Computed values

Q: What does HSE12 give for AgPd5Ta4 in #65?
A: The cell volume V (20 atoms) is 321.3 Å³.

Q: What does r2SCAN meta-GGA give for AlV5 in #123?
A: The cell volume V (Z = 1) is 81.59 Å³ and the volume per atom is 13.60 Å³.

Q: What does DFT (PBEsol) give for Al2GaN4Y in #25?
A: The cell volume V (8 atoms) is 98.20 Å³.

Task: estimate the r2SCAN+D3(BJ) result for MoReS4 in #12.
Answer: cell volume V 425.1 Å³, number of atoms in the cell 24 and volume per atom 17.71 Å³

Task: estimate the r2SCAN meta-GGA result for MnO8Pd3 in #166.
Answer: cell volume V (hexagonal axes) 448.9 Å³ and number of atoms in the cell 36

Q: What does r2SCAN meta-GGA give for δ-Al3Pd2 in #164?
A: The cell volume V (5 atoms) is 79.50 Å³.

Q: What does PET-OMAD-S (machine-learned potential) give for CaAgIn2 in R3m?
A: The cell volume V (hexagonal axes) is 302.9 Å³ and the number of formula units Z is 3.

Task: estimate the PET-OMat-S (machine-learned potential) result for petedunnite (CaZnSi2O6) in C2/c.
Answer: cell volume V 463.6 Å³ and number of atoms in the cell 40

Task: estimate the r2SCAN+rVV10 result for Rb3Er2Cl9 in P-3m1.
Answer: cell volume V (Z = 1) 413.4 Å³

Q: What does HSE06 hybrid DFT give for AlBa2NbO6 in #225?
A: The cell volume V (40 atoms) is 502.4 Å³ and the volume per atom is 12.56 Å³.

Q: What does DFT (PBEsol) give for InRu2Y3 in #123?
A: The cell volume V is 127.3 Å³ and the number of atoms in the cell is 6.

Q: What does PET-MAD-S 1.6 (machine-learned potential) give for Hf2N4Sn in #74?
A: The cell volume V (28 atoms) is 367.2 Å³.

Q: What does PET-OMAD-S (machine-learned potential) give for HgSeTeZn in #156?
A: The cell volume V is 113.3 Å³ and the number of formula units Z is 1.

Task: estimate the rev-vdW-DF2 result for C2Ge2HfSi3 in #156.
Answer: cell volume V 241.0 Å³, number of formula units Z 2 and volume per atom 15.06 Å³

Task: estimate the DFT-LDA result for NbPtZn in #187.
Answer: cell volume V 44.21 Å³ and number of atoms in the cell 3

Task: estimate the DFT (PBEsol) result for CrCuGa2Ir2Ti2 in #115.
Answer: cell volume V (Z = 1) 109.5 Å³

Task: estimate the DFT (PBEsol) result for Ag2CaSSiTe3 in #8.
Answer: cell volume V 448.3 Å³ and number of atoms in the cell 16

Task: estimate the r2SCAN+rVV10 result for AlRhSe3 in #160.
Answer: cell volume V (hexagonal axes, 15 atoms) 328.5 Å³

Task: estimate the DFT (PBEsol) result for CSi11 in #21.
Answer: cell volume V 336.8 Å³ and number of formula units Z 2

Q: What does DFT (PBEsol) give for BaO6SrTa2 in #225?
A: The cell volume V (40 atoms) is 530.9 Å³ and the volume per atom is 13.27 Å³.

Task: estimate the r2SCAN+rVV10 result for NiAs-type FeS.
Answer: cell volume V 57.80 Å³ and number of atoms in the cell 4

Q: What does r2SCAN meta-GGA give for Bi4CsGaTa9W4 in #10?
A: The cell volume V (Z = 2) is 886.5 Å³.

Q: What does r2SCAN meta-GGA give for Al4CuGeMn4 in #83?
A: The cell volume V (Z = 1) is 136.9 Å³.

Q: What does HISS+SOC give for H6Hf2Te3Ti in #8?
A: The cell volume V is 316.6 Å³ and the number of formula units Z is 2.

Task: estimate the DFT (PBE) result for half-Heusler PdSbSc.
Answer: cell volume V (12 atoms) 259.7 Å³

Q: What does r2SCAN+rVV10 give for K2N4Zn in #87?
A: The cell volume V is 1127 Å³, the number of formula units Z is 8 and the volume per atom is 20.13 Å³.

Q: What does MACE-MPA-0 (machine-learned potential) give for OSc2 in #129?
A: The cell volume V (Z = 2) is 93.43 Å³.

Q: What does DFT (PBEsol) give for rock-salt InP?
A: The cell volume V is 162.7 Å³, the number of formula units Z is 4 and the volume per atom is 20.34 Å³.

Task: estimate the DFT (PBEsol) result for Ba2Cu3O5 in #65.
Answer: cell volume V 294.7 Å³ and number of atoms in the cell 20

Q: What does DFT (PBEsol) give for Sn2Si5C in Cmm2?
A: The cell volume V (Z = 2) is 322.9 Å³.

Task: estimate the DFT (PBEsol) result for Cs2MnTe2 in #72.
Answer: cell volume V (20 atoms) 844.2 Å³ and volume per atom 42.21 Å³

Task: estimate the rev-vdW-DF2 result for Re4SSeTe6 in #156.
Answer: cell volume V 286.4 Å³ and number of formula units Z 1